Computed values

| Compound | Symmetry | System | Theory | Remark | Result |
|---|---|---|---|---|---|
| Bi2Mo3O12 | P21/c | interstitial H | DD-RSH-CAM | - | (1+/0) level relative to the valence band maximum 3.22 eV; (1+/0) level's depth below the conduction band minimum 1.25 eV |
| CuGa3As2Te2 | P-4m2 | Te on As's site | HSE | - | (1+/0) level relative to the valence band maximum 0.93 eV; (1+/0) level's depth below the conduction band minimum 0.00 eV |
| Sr3AlSb3 | Cmce | Li on Sr's site, site 8f at 0 0.19 0.15 | r2SCAN+rVV10 with HSE06 band edges | - | (0/1−) level relative to the valence band maximum 0.03 eV; (0/1−) level's depth below the conduction band minimum 1.00 eV |
| Ag$_2$Zr(SeO$_3$)$_2$F$_2$ | Cmce, orthorhombic | substitutional aluminum on the zirconium site | DD-RSH-CAM | further charges may be stable | (0/1−) level relative to the valence band maximum 1.74 eV; (0/1−) level's depth below the conduction band minimum 3.80 eV |
| Li$_3$DySb$_2$ | P$\bar{3}$m1, trigonal | missing lithium atom, Wyckoff site 1a, x = 0, y = 0, z = 0 | r2SCAN with HSE06 band edges | Its formation energy is below zero at every Fermi level, so either the crystal takes up this defect in bulk, or a competing phase that would limit it isn't listed; 4f levels left out | (0/1−) level relative to the valence band maximum 0.01 eV; (0/1−) level's depth below the conduction band minimum 0.12 eV |
| Be2Si2AsP3 | C2 | C on P's site, site 2b at 0 0.23 0.5 | DD-RSH-CAM | - | (0/1−) level relative to the valence band maximum 0.06 eV; (0/1−) level's depth below the conduction band minimum 1.69 eV |
| As$_2$Se$_3$ | C2/m, monoclinic | substitutional fluorine on the selenium site, on the 4i (0.27, 0, 0.33) site | r2SCAN+rVV10 with HSE06 band edges | - | (1+/1−) level relative to the valence band maximum 0.63 eV; (1+/1−) level's depth below the conduction band minimum 0.43 eV |
| MgCdGe$_2$As$_4$ | I$\bar{4}$, tetragonal | substitutional carbon on the arsenic site | HSE | - | (0/1−) level relative to the valence band maximum 0.02 eV; (0/1−) level's depth below the conduction band minimum 1.09 eV |
| BiScS$_3$ | P2$_1$/m, monoclinic | substitutional iron on the scandium site | HSE | - | (0/1−) level relative to the valence band maximum 0.69 eV; (0/1−) level's depth below the conduction band minimum 1.12 eV |
| GaAl$_2$As$_3$ | Cc, monoclinic | antisite arsenic on the gallium sublattice | r2SCAN with HSE06 band edges | - | (2+/1+) level relative to the valence band maximum 0.54 eV; (2+/1+) level's depth below the conduction band minimum 1.54 eV; (1+/0) level relative to the valence band maximum 0.99 eV; (1+/0) level's depth below the conduction band minimum 1.09 eV; (0/1−) level relative to the valence band maximum 2.00 eV; (0/1−) level's depth below the conduction band minimum 0.08 eV |
| CuHg$_2$GaS$_4$ | I$\bar{4}$, tetragonal | substitutional silicon on the gallium site | HSE | - | (1+/0) level relative to the valence band maximum 0.98 eV; (1+/0) level's depth below the conduction band minimum 0.00 eV |
| beta-CdP$_2$ | P4$_3$2$_1$2, tetragonal | substitutional sulfur on the phosphorus site, Wyck. 8b, frac. coords. 0.02 0.02 0.63 | r2SCAN with HSE06 band edges | - | (1+/0) level relative to the valence band maximum 1.50 eV; (1+/0) level's depth below the conduction band minimum 0.64 eV; (0/1−) level relative to the valence band maximum 1.53 eV; (0/1−) level's depth below the conduction band minimum 0.61 eV |
| 3R-MoSe2 | R3m | N on Se's site, site 3a at 0 0 0.25 | r2SCAN+rVV10 with HSE06 band edges | - | (0/1−) level relative to the valence band maximum 0.14 eV; (0/1−) level's depth below the conduction band minimum 1.27 eV |
| Mg$_2$TeS | P3m1, trigonal | missing sulfur atom | HSE | further charges may be stable | (2+/0) level relative to the valence band maximum 1.21 eV; (2+/0) level's depth below the conduction band minimum 1.19 eV |
| y-Y$_2$Si$_2$O$_7$ | - | substitutional arsenic on the silicon site, 2e site (0.71, 0.25, 0.13) | HSE | - | (1+/1−) level relative to the valence band maximum 3.53 eV; (1+/1−) level's depth below the conduction band minimum 3.54 eV |
| rhombohedral Ca$_3$SiO$_5$ | R3m, rhombohedral | substitutional lithium on the calcium site, Wyck. 9b, frac. coords. 0.18 0.82 0.55 | r2SCAN with HSE06 band edges | further charges may be stable; The perfect crystal gains by a distortion that a defect or a carrier set off in another calculation, so it is probably unstable at 0 K, and these numbers are for the undistorted form | (0/1−) level relative to the valence band maximum 1.44 eV; (0/1−) level's depth below the conduction band minimum 3.39 eV |
| fergusonite LuNbO$_4$ | C2/c, monoclinic | antisite lutetium on the niobium sublattice | r2SCAN with HSE06 band edges | further charges may be stable | (1−/2−) level relative to the valence band maximum 1.41 eV; (1−/2−) level's depth below the conduction band minimum 3.82 eV |
| KDyS$_2$ | R$\bar{3}$m, rhombohedral | potassium self-interstitial | HSE | 4f levels left out | (1+/0) level relative to the valence band maximum 3.15 eV; (1+/0) level's depth below the conduction band minimum 0.06 eV |
| Sr$_5$CaAl$_2$O$_8$F$_2$ | Fmm2, orthorhombic | substitutional chromium on the aluminum site | HSE | - | (0/1−) level relative to the valence band maximum 4.24 eV; (0/1−) level's depth below the conduction band minimum 1.75 eV; (1−/2−) level relative to the valence band maximum 5.23 eV; (1−/2−) level's depth below the conduction band minimum 0.76 eV |
| Au(SeO3)Cl | P-1 | Au vacancy, site 1a at 0 0 0 | r2SCAN+rVV10 with HSE06 band edges | further charges may be stable | (1+/1−) level relative to the valence band maximum 1.40 eV; (1+/1−) level's depth below the conduction band minimum 1.36 eV; (1−/3−) level relative to the valence band maximum 2.52 eV; (1−/3−) level's depth below the conduction band minimum 0.23 eV |
| CuMgInTe$_3$ | Cm, monoclinic | antisite indium on the magnesium sublattice | r2SCAN+rVV10 with HSE06 band edges | - | (1+/0) level relative to the valence band maximum 1.40 eV; (1+/0) level's depth below the conduction band minimum 0.02 eV |
| ScSbSe$_3$ | P2$_1$/m, monoclinic | antisite selenium on the antimony sublattice | HSE | further charges may be stable | (1+/1−) level relative to the valence band maximum 0.04 eV; (1+/1−) level's depth below the conduction band minimum 1.09 eV; (1−/3−) level relative to the valence band maximum 0.25 eV; (1−/3−) level's depth below the conduction band minimum 0.88 eV |
| wurtzite-derived Zn$_3$WN$_4$ | - | antisite tungsten on the zinc sublattice, Wyck. 4b, frac. coords. 0.25 0.33 0.5 | HSE | - | (4+/3+) level relative to the valence band maximum 0.98 eV; (4+/3+) level's depth below the conduction band minimum 2.86 eV; (3+/2+) level relative to the valence band maximum 1.56 eV; (3+/2+) level's depth below the conduction band minimum 2.28 eV; (2+/1+) level relative to the valence band maximum 2.26 eV; (2+/1+) level's depth below the conduction band minimum 1.59 eV |
| Na$_2$Ba$_2$UO$_2$S$_4$ | P$\bar{1}$, triclinic | substitutional fluorine on the sulfur site, on the 2i (0.32, 0.66, 0.82) site | HSE | - | (1+/0) level relative to the valence band maximum 1.20 eV; (1+/0) level's depth below the conduction band minimum 1.36 eV |
| Ba$_4$SrO$_5$ | I4/m, tetragonal | substitutional chlorine on the oxygen site, Wyck. 2b, frac. coords. 0 0 0.5 | HSE | - | (1+/0) level relative to the valence band maximum 3.49 eV; (1+/0) level's depth below the conduction band minimum 0.00 eV |
| γ-GaSe | - | substitutional chlorine on the selenium site, Wyckoff site 3a, x = 0, y = 0, z = 0.48 | r2SCAN+rVV10 with HSE06 band edges | - | (1+/1−) level relative to the valence band maximum 1.14 eV; (1+/1−) level's depth below the conduction band minimum 0.70 eV |
| KSi$_2$P$_3$ | C2/c, monoclinic | missing silicon atom, 4e site (0, 0.06, 0.25) | HSE | - | (2+/0) level relative to the valence band maximum 0.23 eV; (2+/0) level's depth below the conduction band minimum 1.45 eV; (0/2−) level relative to the valence band maximum 1.66 eV; (0/2−) level's depth below the conduction band minimum 0.02 eV |
| LiSi$_2$N$_3$ | Cmc2$_1$, orthorhombic | antisite lithium on the silicon sublattice | r2SCAN with HSE06 band edges | - | (2−/3−) level relative to the valence band maximum 3.35 eV; (2−/3−) level's depth below the conduction band minimum 3.15 eV |
| Sr$_2$ZnN$_2$ | I4/mmm, tetragonal | antisite zinc on the nitrogen sublattice | r2SCAN with HSE06 band edges | - | (1+/0) level relative to the valence band maximum 1.29 eV; (1+/0) level's depth below the conduction band minimum 0.38 eV; (0/1−) level relative to the valence band maximum 1.56 eV; (0/1−) level's depth below the conduction band minimum 0.11 eV |
| rock salt MgO | - | pair made of substitutional boron on the magnesium site and substitutional aluminum on the magnesium site | r²SCAN | Al_Mg–B_Mg(-1) has rearranged away from the named sites; Al_Mg–B_Mg(-3) can rearrange into a lower defect; Al_Mg–B_Mg(-3) has rearranged away from the named sites; the host may rearrange around Al_Mg–B_Mg(-3); some electrons of Al_Mg–B_Mg(-3) may be the host's own; Al_Mg–B_Mg can rearrange into a lower defect | (1−/3−) level relative to the valence band maximum 5.60 eV |
| BaIn2O4 | P21/m | K on Ba's site | r2SCAN with HSE06 band edges | further charges may be stable | (0/1−) level relative to the valence band maximum 0.78 eV; (0/1−) level's depth below the conduction band minimum 2.92 eV |
| russellite Bi$_2$WO$_6$ | - | substitutional chromium on the tungsten site | r2SCAN with HSE06 band edges | - | (0/1−) level relative to the valence band maximum 1.90 eV; (0/1−) level's depth below the conduction band minimum 1.46 eV; (1−/2−) level relative to the valence band maximum 2.02 eV; (1−/2−) level's depth below the conduction band minimum 1.34 eV; (2−/3−) level relative to the valence band maximum 2.12 eV; (2−/3−) level's depth below the conduction band minimum 1.24 eV |